Calculated properties

monoclinic MgMnP4O12 in #15, at a temperature of 600 K by r²SCAN+U → κL along a in a single 100 nm grain 1.1 W m-1 K-1, grain-interior phonon thermal conductivity parallel to b at 100 nm grain size 1.3 W m-1 K-1, lattice thermal conductivity along the c axis within a single 100 nm grain 1.2 W m-1 K-1
tetragonal HfZnAl2 in #123, (1 1 1) facet by DFT (r2SCAN) → surface formation energy 1.66 J/m²
monoclinic Pd7Cu3 in #12 by DFT (r2SCAN) → modulus of elasticity in shear 52.7 GPa, E-modulus 144 GPa, lateral contraction ratio ν 0.37, calculated density 11.1 g/cm³, bulk modulus (K) 179 GPa, Ranganathan–Ostoja-Starzewski anisotropy index 1.5
Mo dissolved in Cu at 750 K by DFT (r2SCAN) → grain boundary segregation free energy -0.431 eV, GB segregation energy at the energetically preferred site -0.563 eV, change in crystal volume due to one solute atom 5.629 Å3
orthorhombic CaO2 in #71 by DFT (r2SCAN) → mean Bader atomic volume of calcium 11.6 Å3, mean Bader atomic volume of oxygen 13.2 Å3
rhombohedral Sr2ReRhO6 in #148 by DFT (r2SCAN) → atomic volume 12.5 Å³ per atom
monoclinic RbTl5Br6 in #12 by r²SCAN+rVV10 → energy offset between the first and second valence bands 0.20 eV
monoclinic C6H16Cl4MnN2 in #11 by r²SCAN+rVV10 → mean Bader atomic volume of nitrogen 8.5 Å3, mean Bader atomic volume of hydrogen 5.1 Å3, mean Bader atomic volume of manganese 13.1 Å3, mean Bader atomic volume of carbon 8.3 Å3, mean Bader atomic volume of chlorine 32.0 Å3